Calculated properties

## PbCd5Se6 (#164)
SevenNet-l3i5 (machine-learned potential) results
conventional cell volume (Z = 1): 296.1 Å³

## YBaCuCrO5 (P4mm)
PBEsol results
unit cell volume: 111.5 Å³
number of atoms in the cell: 9
volume per atom: 12.39 Å³

## ordered Hf0.5Zr0.5O2 (#88)
PET-OMat-S (machine-learned potential) results
cell volume (24 atoms): 273.6 Å³

## NbZrHf2O8 (#115)
MACE-MPA-0 (machine-learned potential) results
unit cell volume (12 atoms): 135.5 Å³
volume per atom: 11.29 Å³

## Pd2CuRb2S4 (#6)
r2SCAN+rVV10 results
unit-cell volume (36 atoms): 856.4 Å³

## W3Ge4 (#139)
HSE06 results
unit cell volume: 210.0 Å³
number of formula units Z: 2

## InSc3N4 (#166)
r2SCAN results
volume of the unit cell (hexagonal axes): 280.6 Å³
number of formula units Z: 3

## KLiPbSe2 (C2/m)
r2SCAN+rVV10 results
volume of the conventional unit cell: 576.2 Å³
number of formula units Z: 4

## PbCd2S2Te (#119)
LDA results
cell volume V (Z = 2): 357.4 Å³
volume per atom: 29.78 Å³

## Al4CuRu3 (#47)
MACE-MPA-0 (machine-learned potential) results
cell volume: 107.8 Å³
number of formula units Z: 1

## BiCeLiS4 (#74)
r2SCAN+rVV10 results
volume of the conventional unit cell (28 atoms): 723.5 Å³

## ZrMgN2 (#166)
PBE results
cell volume V (hexagonal axes, Z = 3): 138.7 Å³
volume per atom: 11.56 Å³